Crystal; Symmetry; Case; Theory; Result
HfPt2Ni; P4/mmm; -; DFT (PBEsol); "resistivity times mean free path, ρλ (in the basal plane) 65.77 10⁻¹⁶ Ω m²; resistivity times mean free path, ρλ (along c) 56.38 10⁻¹⁶ Ω m²"
ScBaSe2; #166; -; r2SCAN meta-GGA; resistivity times mean free path, ρλ (in the basal plane) 18.21 10⁻¹⁶ Ω m²
RhInTe2; #166; on the lattice of AuRhTe2; r2SCAN meta-GGA; "resistivity times mean free path, ρλ (in the basal plane) 16.82 10⁻¹⁶ Ω m²; resistivity times mean free path, ρλ (along c) 36.65 10⁻¹⁶ Ω m²"
ZnGaIrCa; #160; -; r2SCAN meta-GGA; "resistivity times mean free path, ρλ (in the basal plane) 10.78 10⁻¹⁶ Ω m²; resistivity times mean free path, ρλ (along c) 55.28 10⁻¹⁶ Ω m²"
zirconium trialuminide; #123; on the lattice of Mg3Zr; r2SCAN meta-GGA; "resistivity times mean free path, ρλ (in the basal plane) 12.51 10⁻¹⁶ Ω m²; resistivity times mean free path, ρλ (along c) 9.863 10⁻¹⁶ Ω m²"
MoPt3; I4/mmm; -; DFT (PBEsol); "resistivity times mean free path, ρλ (in the basal plane) 7.427 10⁻¹⁶ Ω m²; resistivity times mean free path, ρλ (along c) 13.98 10⁻¹⁶ Ω m²"
titanium mononitride; #160; -; DFT (PBEsol); "resistivity times mean free path, ρλ (in the basal plane) 32.56 10⁻¹⁶ Ω m²; resistivity times mean free path, ρλ (along c) 52.00 10⁻¹⁶ Ω m²"
Y2ScAg; P4mm; on the lattice of Y2ScZn; DFT (PBEsol); "resistivity times mean free path, ρλ (in the basal plane) 10.50 10⁻¹⁶ Ω m²; resistivity times mean free path, ρλ (along c) 21.17 10⁻¹⁶ Ω m²"
CoRu2Ta; #123; -; r2SCAN meta-GGA; "resistivity times mean free path, ρλ (in the basal plane) 5.843 10⁻¹⁶ Ω m²; resistivity times mean free path, ρλ (along c) 6.091 10⁻¹⁶ Ω m²"
CuRu2Hf3; #123; -; DFT (PBEsol); "resistivity times mean free path, ρλ (in the basal plane) 12.70 10⁻¹⁶ Ω m²; resistivity times mean free path, ρλ (along c) 22.29 10⁻¹⁶ Ω m²; Poisson's ratio (Hill average) 0.306; longitudinal speed of sound in a polycrystal 4.651 km/s; transverse speed of sound in a polycrystal 2.460 km/s; elastic Debye temperature 321.6 K"